Calculated properties

CsNi₃Sn₅ in P6/mmm, #191 was studied in r2SCAN, where its B_0 equals 35 GPa, its G equals 19 GPa and its modulus of elasticity equals 47 GPa.
Within r2SCAN, CaLaMg2 in Fm-3m is found to have a B_0 of 31 GPa, a G of 18 GPa and a modulus of elasticity of 46 GPa.
Ca₅Ge₃ in I4/mcm, #140 was studied in r2SCAN, where its B_0 equals 41 GPa, its G equals 31 GPa and its modulus of elasticity equals 74 GPa.
Rh₂H₃ in P-4m2, #115 was studied in PBEsol, where its B_0 equals 210 GPa, its G equals 10 GPa and its modulus of elasticity equals 30 GPa.